| Crystal | Symmetry | Method | ΔE$_f$ [eV per atom] |
|---|---|---|---|
| Ca2AuN | Cmcm | r2SCAN meta-GGA | -0.92 |